compound & space group & theory & result \\
\hline
SrCu₂GeS₄ & I4̄2m, #121 & DFT-r2SCAN & unit-cell volume 326.4 Å³; number of atoms in the cell 16 \\
SnO₂ & P4₂/nmc, #137 & DFT-PBE & conventional cell volume (Z = 2) 72.95 Å³; volume per atom 12.16 Å³ \\
PrMn5Ga7 & Cm & DFT-PBE & conventional cell volume (Z = 2) 404.6 Å³ \\
cubic Laves phase YPt₂ & - & DFT-PBE & conventional cell volume (24 atoms) 454.7 Å³; volume per atom 18.94 Å³ \\
SiBr₃ & R3̄, #148 & r2SCAN+D3(BJ) & unit cell volume (hexagonal axes) 807.1 Å³; number of formula units Z 6 \\
TaNbO₅ & Pmn2₁, #31 & PBEsol+U & volume of the conventional unit cell 194.0 Å³; number of atoms in the cell 14 \\
D03 Cu₃Sb & - & DFT-r2SCAN & volume of the conventional unit cell 235.3 Å³; number of formula units Z 4 \\
In₂AlAs₃ & P3m1, #156 & DFT-PBE & unit cell volume 164.2 Å³; number of formula units Z 1 \\
CuIn₂PS₂ & I4̄m2, #119 & DFT-PBE & volume of the unit cell (12 atoms) 280.6 Å³; volume per atom 23.38 Å³ \\
Cd4Pd2GaAl & P-6m2 & SevenNet-l3i5 (machine-learned potential) & cell volume 152.0 Å³; number of formula units Z 1 \\
Fe6CoPt2Ni & P4mm & SevenNet-l3i5 (machine-learned potential) & cell volume V (10 atoms) 126.3 Å³ \\
Hf₂GeSiO₈ & Cmm2, #35 & DFT-PBEsol & unit cell volume 251.8 Å³; number of formula units Z 2 \\
BaCu4P2 & R-3m & r2SCAN+SOC & conventional cell volume (hexagonal axes, Z = 3) 348.6 Å³ \\
stannite Cu₂CdSnSe₄ & I4̄2m, #121 & BLYP & unit-cell volume 442.4 Å³; number of atoms in the cell 16 \\
rocksalt NaCl & Fm3̄m, #225 & DFT-PBE & volume of the conventional unit cell (Z = 4) 185.0 Å³ \\
LiSiAsO₅ & P1̄, #2 & DFT-r2SCAN & volume of the conventional unit cell 158.1 Å³; number of formula units Z 2; volume per atom 9.880 Å³ \\